Co₂Te₄Zn in Fd3̄m, at T = 600 K; DFT-r2SCAN; median phonon mean free path for heat conduction: 63 nm; median group velocity of heat-carrying phonons: 2.2 km/s; median relaxation time τ of the heat carriers: 25 ps
Sc3Sn in Pm-3m; DFT-r2SCAN; elastic tensor component C11: 111 GPa; elastic tensor component C12: 49.2 GPa; elastic tensor component C44: 59.6 GPa
Ba₄BiTe₃ in Pm3̄m; r2SCAN+rVV10; Bi local moment: 0.47 Bohr magnetons
IrSrTi(100) surface in P4/nmm, 10.7 Å thin film; DFT-r2SCAN; ⟨d_NN⟩: 2.716 Å; extent of the slab's atomic coordinates along the surface normal: 8.475 Å; min. internuclear distance: 2.388 Å
AmK₄Nb₅O₁₅ in C2/m; DFT-r2SCAN; first-neighbor distance r(Nb–O): 1.98 Å; first-neighbor distance r(Am–O): 2.76 Å; first-neighbor distance r(K–O): 2.81 Å
C₄H₄N₈ in P2₁/c; r2SCAN+rVV10 shifted to the HSE06 gap; computed excess of the optical onset over the energy gap: 0.06 eV; energy at which direct absorption first reaches 10 per micrometre: 3.49 eV; direct optical absorption coefficient α at λ = 589 nm: 0.00 per μm; photovoltaic efficiency limit of a 0.5 μm film from direct optical transitions: 1.4 %
CuNbPt₂ in I4/mmm; DFT-r2SCAN; formation energy from the elements: -0.58 eV atom⁻¹
AlNOZn in Pmc2₁; DFT-r2SCAN (remark: signs depend on the cell's orientation); lattice contribution to the linear electro-optic coefficient r33: 1.39 pm/V; lattice contribution to the linear electro-optic coefficient r42: -0.59 pm/V; lattice contribution to the linear electro-optic coefficient r23: -0.54 pm/V; lattice contribution to the linear electro-optic coefficient r13: -0.37 pm/V; lattice contribution to the linear electro-optic coefficient r51: -0.06 pm/V
CsGeBrF2 in P21/m; r2SCAN+rVV10; occupation n_5p per Cs atom: 6.0; barycentre of the filled part of the Cs 5p band referenced to the valence band edge E_v: -6.71 eV; occupation n_4s per Ge atom: 1.6; barycentre of the filled part of the Ge 4s band referenced to the valence band edge E_v: -4.61 eV; occupation n_4p per Ge atom: 1.2; barycentre of the filled part of the Ge 4p band referenced to the valence band edge E_v: -2.95 eV
Pd₈Sn₂Zr in C2/m; DFT-r2SCAN; plasma energy ħω_p: 3.19 eV; Fermi-surface rms average of v_F: 3.92 ×10⁵ m/s; λ × ρ_0: 20.8 ×10⁻¹⁶ Ω m²; smallest intraband plasma frequency: 2.82 eV; Drude plasma energy (maximum over directions): 3.53 eV; resistivity scaling figure of merit ρλ for the best axis: 16.8 ×10⁻¹⁶ Ω m²
BiNbO₄ in Cmc2₁, holes in the valence band; r2SCAN with spin–orbit coupling; maximum PF/τ at 300 K: 14 ×10¹⁰ W/(m K² s); maximum PF/τ at 600 K: 36 ×10¹⁰ W/(m K² s); maximum PF/τ at 900 K: 45 ×10¹⁰ W/(m K² s)
Sc3CuC2 in P63/mmc; DFT-r2SCAN; mean atomic volume: 15.2 Å3/atom
Ag₃Ca₃PSb₂ in P6̄2m; DFT-HSE06; computed E_g^SOC: 0.00 eV
CaYON in P4/mmm; DFT-HSE06; computed E_g^dir: 1.75 eV; computed E_g^SOC: 1.72 eV
AsKSn in P6₃mc, temperature: 300; Boltzmann equation in the hybrid HSE06; mean phonon thermal conductivity at 300 K from Boltzmann transport with the HSE06 hybrid functional: 3.10 W m⁻¹ K⁻¹; lowest principal lattice thermal conductivity (LTC) at 300 K from an HSE06 phonon BTE calculation: 1.62 W m⁻¹ K⁻¹; κ_ph anisotropy ratio (max/min, 300 K, HSE06-BTE): 2.37; average fractional linewidth Γ/ω at T = 300 K from the HSE06 phonon BTE: 1.62 %; κ_C/(κ_P + κ_C) at 300 K (phonon BTE, HSE06): 2.07 %
NaO₆RuSr₃ in R3̄c; DFT-HSE06; computed E_g^dir: 2.93 eV